Simulation summary

[r2SCAN+rVV10 with HSE06 band edges] MoTe2 monolayer contacted by Rh(110) (remark: this method failed a lab check: a barrier's change between two contacts, against spectra): ΦBn = 0.758 eV, ΦBp = 0.618 eV
[r2SCAN with hybrid band edges] PScO4 on GaN (remark: a learned potential made the glass; this method failed a lab check: barrier for electrons): electron barrier from the semiconductor into the insulator = 3.43 eV
[r2SCAN+rVV10 with HSE06 band edges] P6_222 TaGe2(0001)/R-3c TeO3(0001) (remark: this method failed a lab check: a barrier's change between two metals on one substrate): ΦBn = -0.29 eV, ΦBp = 3.43 eV
[r2SCAN+rVV10 with HSE06 band edges] BaSO4(001) covered by Ni(111): ΦBn = 3.99 eV
[r2SCAN+rVV10 with HSE06 band edges] Ir(001) on Al2O3(01−12) (corundum structure): ΦBn = 4.53 eV
[r2SCAN+rVV10 with HSE06 band edges] Pm-3m LuPd(110) on I41/amd YPO4(110) (remark: this method failed a lab check: a barrier's change between two metals on one substrate): ΦBn = 2.40 eV, ΦBp = 5.47 eV
[r2SCAN+rVV10 with HSE06 band edges] P63/mmc Dy(10-10) on Pnna GeAsSe(001) (remark: this method failed a lab check: a barrier's change between two metals on one substrate; 4f levels left out): ΦBn = 1.25 eV, ΦBp = 1.03 eV
[r2SCAN+rVV10 with HSE06 band edges] Ta(110) on PbF2(111) (fluorite structure) (remark: the interface didn't stay intact): ΦBn = 2.13 eV
[r2SCAN+rVV10 with HSE06 band edges] C2/m CuAl(001)/I4/mmm Ba2PbO4(001) (remark: this method failed a lab check: a barrier's change between two metals on one substrate): ΦBn = -0.157 eV, ΦBp = 2.57 eV
[r2SCAN with HSE06 band edges] 6H-SiC(0001) with a HfZn2 overlayer (remark: this method failed its lab check): ΦBn = 0.89 eV, ΦBp = 2.01 eV
[r2SCAN+rVV10 with HSE06 band edges] GaSe monolayer contacted by Rh(110) (remark: this method failed a lab check: a barrier's change between two contacts, against spectra): ΦBn = 1.01 eV, ΦBp = 1.98 eV
[r2SCAN with HSE06 band edges] ScNiSi on diamond(111) (remark: this method failed its lab check): ΦBn = 4.02 eV, ΦBp = 1.27 eV
[r2SCAN with HSE06 band edges] Si(001) with a ZrSi2 overlayer, with W segregation (remark: this method failed its lab check): ΦBn = 0.24 eV, ΦBp = 0.88 eV
[r2SCAN+rVV10 with HSE06 band edges] I4_1md NbAs(101)/Fm-3m HfO2(111) (remark: this method failed a lab check: a barrier's change between two metals on one substrate): ΦBn = 1.73 eV, ΦBp = 3.70 eV
[r2SCAN with HSE06 band edges] MgIr2 on GaN(10-10) (remark: this method failed its lab check): ΦBn = 1.50 eV, ΦBp = 1.65 eV
[r2SCAN+rVV10 with HSE06 band edges] I-4 Ni3P(110)/P4/nmm LaSF(001) (remark: this method failed a lab check: a barrier's change between two metals on one substrate): ΦBn = 0.03 eV, ΦBp = 2.32 eV